compound	space group	method	net magnetic moment (non-collinear calculation) [μB per formula unit]
Al1 In1 Mn1 O6 Sc1	P3m1	r²SCAN, by a search for non-collinear orders	0.00